Computed values

r2SCAN gives tetragonal Si2Tc2Th [I4/mmm] a lowest Grüneisen coefficient of Brillouin-zone-centre vibrations with frequencies exceeding 50 cm⁻¹ of 0.82, a Gruneisen parameter of the highest-frequency Gamma-point phonon of 1.01, a dω/dP of the highest-frequency Γ-point mode of 2.50 cm⁻¹ per GPa, a highest zone-centre vibrational wavenumber excluding the longitudinal-optical (LO) shift of 387 cm^-1, a pressure coefficient of the highest-frequency Raman mode of 2.50 cm⁻¹ per GPa and a bulk modulus K under hydrostatic loading of 156 GPa.

r2SCAN predicts that orthorhombic GePt2Y [Pnma] has a lowest Grüneisen coefficient of Brillouin-zone-centre vibrations with frequencies exceeding 50 cm⁻¹ of 1.45, a Gruneisen parameter of the highest-frequency Gamma-point phonon of 1.81, a dω/dP of the highest-frequency Γ-point mode of 3.08 cm⁻¹ per GPa, a highest zone-centre vibrational wavenumber excluding the longitudinal-optical (LO) shift of 243 cm^-1, a pressure coefficient of the highest-frequency Raman mode of 3.08 cm⁻¹ per GPa and a bulk modulus K under hydrostatic loading of 142 GPa.